Calculated properties

Q: What does r2SCAN+rVV10 give for orthorhombic Ba3P3I2 in Pnma, orthorhombic?
A: The permittivity at 633 nm (ε1) is 5.6 and the permittivity at 633 nm (ε2) is 0.94.